According to r2SCAN+U+rVV10 shifted to the HSE06 gap, Cs4MnGe3Br12 (space group Im-3m) has a direct optical absorption coefficient α at λ = 589 nm of 0.52 per μm and an ideal solar cell efficiency for a 0.5 μm thick absorber with direct absorption only of 19.7 %.